Computed values

Cu3Au-type PbPt3 | r²SCAN | ΔE_hull 36 meV atom⁻¹ | atomization energy per atom 5.08 eV per atom | density of states at the Fermi level 0.29 per eV per atom | unrenormalized Sommerfeld coefficient γ0 2.76 mJ/(mol K²) | ρ_calc 19.19 g/cm^3 | spin-orbit-corrected formation energy per atom -0.045 eV per atom
AuPd2Mg5 (space group Pbam, no. 55) | r²SCAN | ΔE_hull 43 meV atom⁻¹ | atomization energy per atom 3.05 eV per atom | density of states at the Fermi level 0.28 per eV per atom | unrenormalized Sommerfeld coefficient γ0 5.36 mJ/(mol K²) | ρ_calc 6.31 g/cm^3 | spin-orbit-corrected formation energy per atom -0.536 eV per atom
Ti7Ca2O16 (space group R-3, no. 148) | r²SCAN | phonon entropy at 50 K 12 J/(mol K) | phonon entropy at 100 K 72 J/(mol K) | phonon entropy at 200 K 242 J/(mol K) | phonon entropy at 298 K 408 J/(mol K) | phonon entropy at 600 K 775 J/(mol K) | phonon entropy at 1000 K 1075 J/(mol K)
V2CoBaO8 (space group P-3, no. 147) | r2SCAN+U | phonon entropy at 50 K 20 J/(mol K) | phonon entropy at 100 K 66 J/(mol K) | phonon entropy at 200 K 158 J/(mol K) | phonon entropy at 298 K 236 J/(mol K) | phonon entropy at 600 K 410 J/(mol K) | phonon entropy at 1000 K 553 J/(mol K)
Cu2Ni3Ru2 (space group R3m, no. 160) | PBEsol+DMFT | electronic heat capacity coefficient 34.041 mJ/(mol K²)
PaHCl (space group R-3m, no. 166) | r2SCAN+rVV10 | ΔE_hull 73 meV atom⁻¹ | atomization energy per atom 4.59 eV per atom | density of states at the Fermi level 0.63 per eV per atom | unrenormalized Sommerfeld coefficient γ0 4.44 mJ/(mol K²) | ρ_calc 8.41 g/cm^3 | spin-orbit-corrected formation energy per atom -1.095 eV per atom
Pd2Co5 (space group C2/m, no. 12) | PBEsol+DMFT | electronic heat capacity coefficient 191.10 mJ/(mol K²)
Nb3Y2Si4 (space group P2_1/c, no. 14) | r²SCAN | ΔE_hull 0.0 meV atom⁻¹ | atomization energy per atom 6.00 eV per atom | density of states at the Fermi level 0.47 per eV per atom | unrenormalized Sommerfeld coefficient γ0 9.90 mJ/(mol K²) | ρ_calc 5.82 g/cm^3